| Formula | Space group | System | Theory | Remark | Substitution energy [eV] |
|---|---|---|---|---|---|
| Nb₄VC₅ | C2/m | S_{C} defect (next to 4 Nb and 2 V), 1 in 15 | HSE06 | - | 0.0 |
| Mg₃Cd₃S₂Te₄ | P1 | Bi_{Te} defect (site 3 of 4), 1 in 12 | GGA-PBEsol | doubtful | 2.1 |
| ReSTe | F4̄3m | W_{Re} defect, 1 in 16 | GGA-PBEsol | doubtful | -0.7 |
| CaFeNiSi₂ | I4̄m2 | Zn_{Fe} defect, 1 in 5 | PET-OMat-S (machine-learned potential) | - | 0.7 |
| UB₂C | R3̄m | S_{C} defect, 1 in 6 | MACE-MPA-0 (machine-learned potential) | - | 1.1 |
| PtTeCl2 | P21/m | Sb substituting for Pt, 1 in 8 | HSE06 | doubtful: it includes the strain energy of another functional's geometry | 1.4 |
| Pt2Pd4B | Fddd | In substituting for Pd, 1 in 16 | PET-OMat-S (machine-learned potential) | - | -0.9 |
| Pt₃GaO₈ | R3̄m | Hg_{Ga} defect, 1 in 4 | r2SCAN+rVV10 | - | 5.3 |
| BaIr₂RhGa₄ | R3̄m | Pt_{Ir} defect, 1 in 8 | HSE06 | - | -0.7 |
| WMoCrC₃ | P6̄ | Ni_{Cr} defect, 1 in 6 | MS-B86bl | doubtful: it includes the strain energy of another functional's geometry | 2.6 |
| La₆IrTe₂ | P31m | Se_{Te} defect, 1 in 6 | PET-OMat-S (machine-learned potential) | - | -0.2 |
| YSc₂N₃ | Cmcm | Si_{N} defect (next to 2 Sc and 3 Y), 1 in 18 | HSE06 | - | 6.4 |
| chalcopyrite silver aluminium diselenide | - | Ru_{Ag} defect, 1 in 10 | r²SCAN | - | 2.3 |
| YbOs₂Si₂ | I4/mmm | Ge_{Si} defect, 1 in 10 | r²SCAN | - | 0.7 |
| Hf₂NiAsP | P6₃/mmc | Ag_{Ni} defect, 1 in 6 | MACE-MPA-0 (machine-learned potential) | - | 3.1 |
| In2Ga5Sb7 | Cm | As substituting for Sb (site 3 of 7), 1 in 21 | TM | doubtful: it includes the strain energy of another functional's geometry | -0.4 |
| TlGeI₃ | Pnma | Mg_{Tl} defect, 1 in 8 | GGA-PBEsol | - | 0.5 |
| Sc₂CdSe₄ | I4₁/amd | Pb_{Sc} defect, 1 in 8 | GGA-PBEsol | - | 4.0 |
| Ba₄SiCl₄ | C2/m | Cs_{Ba} defect (next to 4 Cl and 2 Si), 1 in 12 | GGA-PBEsol | doubtful | 1.0 |
| L10 NiFe | - | Al_{Fe} defect, 1 in 16 | GGA-PBEsol | - | -1.1 |
| Pd₃In₇ | Im3̄m | Ta_{In} defect (7-fold site), 1 in 28 | SOGGA | doubtful: it includes the strain energy of another functional's geometry | 2.3 |
| Pd₂BiO₄ | P1̄ | In_{Bi} defect, 1 in 4 | GGA-PBEsol | - | 0.0 |
| GdV₄Mn₃O₁₂ | Im3̄ | Ni_{Mn} defect, 1 in 6 | r²SCAN | - | 2.1 |
| Ba₂SnTiO₆ | Fm3̄m | Sc_{Ti} defect, 1 in 4 | r²SCAN | doubtful | 1.5 |
| Cd2Zn2SeTe3 | P-4m2 | Sb substituting for Te (next to 2 Cd and 2 Zn), 1 in 12 | LDA | doubtful: it includes the strain energy of another functional's geometry | 1.3 |
| Sc₂GeTe | R3m | Se_{Te} defect, 1 in 7 | GGA-PBEsol | - | -0.6 |
| GaAl3N4 | P-4m2 | Hg substituting for Al (site 2 of 2), 1 in 24 | PET-OMat-S+D3(BJ) (machine-learned potential) | - | 6.4 |
| Pt₂Co₂SiGe | P4mm | Al_{Si} defect, 1 in 4 | rev-vdW-DF2 | doubtful: it includes the strain energy of another functional's geometry | 0.5 |
| SrMg₂SnSi | I4mm | Sb_{Sn} defect, 1 in 5 | r2SCAN+SOC | - | -0.4 |
| Zn₃SSeTe | Pm | Bi_{Te} defect (site 1 of 2), 1 in 4 | PBEsol+D3(BJ) | doubtful: it includes the strain energy of another functional's geometry | 1.9 |
| Hf4SiP | P4/mcc | Ta substituting for Hf, 1 in 16 | PET-OMat-S (machine-learned potential) | - | 0.4 |
| C54 TiSi2 | Fddd | Pb substituting for Si, 1 in 24 | PET-OMat-S (machine-learned potential) | - | 2.5 |